PbCu2O2 (space group #15) was studied in r2SCAN, where its lowest optical-branch frequency at the BZ center (negative for an imaginary mode) equals 31.09 cm⁻¹.
Within B3LYP, PdK4P2S8 (space group #2) is found to have a lowest optical-branch frequency at the BZ center (negative for an imaginary mode) of 44.24 cm⁻¹.
When LaSi2 (I41/amd) is measured, the resistivity is 273 μΩ cm (tetragonal, ThSi2 type) and the resistivity is 236 μΩ cm (tetragonal). alpha-ThSi2-type LaSi2 (space group #141) was studied in PBEsol, where its lowest optical-branch frequency at the BZ center (negative for an imaginary mode) equals 113.0 cm⁻¹, its ρph(300 K) in the ab plane equals 20.95 micro-ohm cm, its phonon-limited resistivity along the c axis at room temperature equals 19.55 micro-ohm cm, its λ equals 0.544 and its mean free path of electrons at room temperature equals 6.384 nm.
Within r2SCAN, ordered ScAl0.25Ga0.75 (space group #8) (at 20 GPa) is found to have a lowest optical-branch frequency at the BZ center (negative for an imaginary mode) of -45.75 cm⁻¹.
Within PBEsol, SrTiSi2O7 (space group Cmcm) (+1.5% uniaxial strain along [001]) is found to have a lowest optical-branch frequency at the BZ center (negative for an imaginary mode) of 65.02 cm⁻¹, an average high-frequency dielectric constant of 3.306 and a n∞ (orientational average) of 1.818.
Within PBEsol, SrCu2Se2 (space group P-3m1) is found to have a lowest optical-branch frequency at the BZ center (negative for an imaginary mode) of 42.24 cm⁻¹.
Within HSE06, Cu3O (space group #162) (at 6 GPa) is found to have a lowest optical-branch frequency at the BZ center (negative for an imaginary mode) of 106.5 cm⁻¹.
Within PBEsol, NiScLiSi (space group #216) (+1.2% biaxial strain in the (001) plane) is found to have a lowest optical-branch frequency at the BZ center (negative for an imaginary mode) of 209.2 cm⁻¹.